Simulation summary

formula & symmetry & method & result \\
\hline
MgO & Fm-3m & LDA & conventional cell volume 71.85 Å³; number of formula units Z 4 \\
ZnHgCd3Te5 & Cm, no. 8 & PBEsol & conventional cell volume 657.3 Å³; number of formula units Z 2 \\
α-arsenic triselenide & - & r2SCAN+rVV10 & conventional cell volume 522.5 Å³; number of atoms in the cell 20 \\
LiYbSe2 & P63/mmc & r²SCAN & conventional cell volume 187.0 Å³; number of formula units Z 2 \\
CoMn & R-3m, no. 166 & PBE & conventional cell volume (hexagonal axes, 6 atoms) 63.10 Å³ \\
Au2Nb & P6/mmm, no. 191 & HSE06+D3 & conventional cell volume 48.93 Å³; number of atoms in the cell 3 \\
ZnSnN2 & P3m1 & r²SCAN & conventional cell volume 48.68 Å³; number of formula units Z 1 \\
A15 AuTi3 & - & BEEF-vdW & conventional cell volume 134.0 Å³; number of formula units Z 2 \\
Ag2Th & P6/mmm, no. 191 & r2SCAN+D3(BJ) & conventional cell volume (Z = 1) 67.21 Å³ \\
Co7Mg4P6 & Im-3m, no. 229 & r²SCAN & conventional cell volume (Z = 2) 409.4 Å³; volume per atom 12.04 Å³ \\
Re2P & Pnma, no. 62 & optB86b-vdW & conventional cell volume (Z = 4) 164.9 Å³ \\
Al2Cs2P2S & C2/m, no. 12 & PBEsol & conventional cell volume (14 atoms) 379.9 Å³ \\